Calculated properties

At the HSE06 level, a (001) film of Hf2IrPd (about 9 Å thick (on the ordered crystal's own axes), with Ni for the outermost Ir) shows a calculated band gap of 0.00 eV.
According to rMS-RPBEl, Ge5C [P21] (remark: doubtful: it includes the strain energy of another functional's geometry) has a formation energy of 0.51 eV/atom.
According to r²SCAN, Hf4Se [I-42d] has a colour CIELAB (L*) of 78, a colour CIELAB (a*) of 0.00, a colour CIELAB (b*) of 3 and a colour CIELAB (C*) of 3.
At the PBEsol level, SrSn2Se3 [P-3m1] shows an elastic constant C33 of 77.78 GPa, an elastic constant C44 of 44.92 GPa, a Poisson's ratio (Hill average) of 0.267, a longitudinal speed of sound in a polycrystal of 4.025 km/s, a transverse speed of sound in a polycrystal of 2.271 km/s and an elastic Debye temperature of 248.1 K.
According to r²SCAN, Ti5Ni2Zn4 [Pbam] has a mean Bader basin volume (Ti) of 11.3 Å³, a mean Bader basin volume (Ni) of 16.4 Å³ and a mean Bader basin volume (Zn) of 17.7 Å³.
At the isotropic Eliashberg theory in PBEsol level, Ti4SiC3 MAX phase shows a superconducting temperature by isotropic Eliashberg theory of 0.4 K.
According to r2SCAN+DMFT at 600 K with a fixed double counting, paramagnetic, TaMn2GeC2 [P63/mmc] (double counting: fixed, bands: r2scan, kelvin: 600) has a paramagnet's gap by DMFT of 0.0 eV, a paramagnet's largest lasting local moment along one axis by DMFT of 1.15 μB and a largest instantaneous local moment along one axis by DMFT of 2.25 μB.
At the PBEsol+DMFT level, MoCo2Ni [P4/mmm] shows a largest lasting moment of a d shell in the paramagnet of 0.166 μB, a largest instantaneous moment of a d shell of 1.763 μB and a mass enhancement of the quasiparticles of 1.349.
According to r²SCAN, bixbyite indium sesquioxide has an electron Frohlich coupling of 0.872, an electron polaron binding of 61 meV, an electron polaron mass of 0.24 m_e, a hole Frohlich coupling of 5.29 and a mean longitudinal polar phonon of 69 meV.
At the HSE06, with r2SCAN's spin-orbit correction and a shift set by hand level, Se8S [C2] (wavelength: 580, thickness: 500, diameter: 5, bias: 0, gap: HSE06, bands: semilocal, shift: 0.2) (remark: with an input set by hand) shows a calculated band gap in the photodiode of 1.70 eV.
At the r²SCAN level, Pb2NpO5 [Immm] shows an electron mass (along a) of 1.6 m_e, an electron mass (along b) of 15 m_e and an electron mass (along c) of 27 m_e.
According to r2SCAN and r2SCAN+rVV10, AuPS2 [Pm] has a static dielectric constant of 8.7.